Computed values

compound	space group	system	theory	remark	E_form (EF at midgap) [eV]
Ag2HgSiSe2S2	#42	S monovacancy, defect formation energy minimized over growth conditions	r2SCAN with HSE06 band edges	further charges may be stable	1.52
Ge3N4	#159	Sb replacing Ge, Wyckoff position 6c at (0.08, 0.51, 0), chemical potentials set by the host's decomposition phases	r2SCAN with HSE06 band edges	-	2.33
Y3CuO6	#2	Cu monovacancy, at the chemical potentials of the host's decomposition phases	r2SCAN with HSE06 band edges	-	2.92
α-SnO	P4/nmm	interstitial H, in the growth that favours it most	r2SCAN+rVV10 with HSE06 band edges	-	1.88
ordered Rb0.5Na0.5ZnP	#164	Al replacing Zn, defect formation energy minimized over growth conditions	r2SCAN with HSE06 band edges	-	0.63
GeSi2O6	C2/c	Al on Si's site, in the growth that favours it most	r2SCAN with HSE06 band edges	further charges may be stable	0.79
Sr2TeF2	I4/mmm	interstitial H, in the growth that favours it most	r2SCAN with HSE06 band edges	-	2.22
ordered Mg0.125Zn0.875Se	#216	La replacing Mg, defect formation energy minimized over growth conditions	r2SCAN with HSE06 band edges	-	1.64
Bi2In4S9	#165	F replacing S, Wyckoff position 12g (0.03, 0.38, 0.92), chemical potential limit giving the lowest defect formation energy	r2SCAN with HSE06 band edges	further charges may be stable	0.08
wurtzite-stannite Cu2HgSiSe4	-	Al replacing Si, defect formation energy minimized over growth conditions	r2SCAN with HSE06 band edges	-	0.28
C19H20O	#36	H monovacancy, 8b site (0.09, 0.03, 0.13), in equilibrium with the compound's decomposition products	r2SCAN+rVV10 with HSE06 band edges	-	1.44
ordered MgSiAs1.5P0.5	#5	O replacing As, at (0, 0.7, 0) on Wyckoff site 2a, growth optimized to form this defect	r2SCAN with HSE06 band edges	-	2.48
In2AlN3	Cmc21	N on In's site, in equilibrium with the phases into which the crystal would decompose	r2SCAN with HSE06 band edges	-	6.74
SnSiSe3	P21/c	Si on Se's site, site 4e at 0.51 0.72 0.81, in the growth that favours it most	r2SCAN+rVV10 with HSE06 band edges	further charges may be stable	1.72
Y4TiO4Se4	C2/m	O vacancy, site 4i at 0.32 0 0.59, in the growth that favours it most	r2SCAN with HSE06 band edges	further charges may be stable; By its imaginary polar vibration the perfect crystal would distort at 0 K, and these numbers are for the undistorted form	-0.30
ScAsS3	#62	Ni replacing Sc, defect formation energy minimized over growth conditions	r2SCAN+rVV10 with HSE06 band edges	-	0.87
cuspidine (Ca4Si2O7F2)	-	F on the O site, 4e site at (0.3, 0.54, 0.84), most favorable growth conditions for the defect	r2SCAN with HSE06 band edges	-	0.11
ScVO4	#63	Mg replacing Sc, defect formation energy minimized over growth conditions	r2SCAN with HSE06 band edges	-	0.64
3C-SiC	-	In replacing Si, defect formation energy minimized over growth conditions	r2SCAN with HSE06 band edges	further charges may be stable	3.71
ordered ZnTe0.2Se0.8	#119	Te monovacancy, defect formation energy minimized over growth conditions	r2SCAN with HSE06 band edges	-	1.81
ordered In0.25Al0.75N	#8	Mg replacing Al, lattice site 2a (0.75 0 0.09), host decomposition products as atomic reservoirs	r2SCAN with HSE06 band edges	further charges may be stable	0.19
CuPt-ordered Ga0.5Al0.5As	-	C replacing As, at (0, 0, 0.12) on Wyckoff site 3a, growth optimized to form this defect	r2SCAN with HSE06 band edges	-	1.09
ordered Mg0.5Zn0.5Se	#8	Zn on the Mg site, at (0.25, 0, 0.74) on Wyckoff site 2a, growth optimized to form this defect	r2SCAN+rVV10 with HSE06 band edges	-	-0.03
berlinite (AlPO4)	#152	O interstitial, defect formation energy minimized over growth conditions	r2SCAN with HSE06 band edges	-	3.52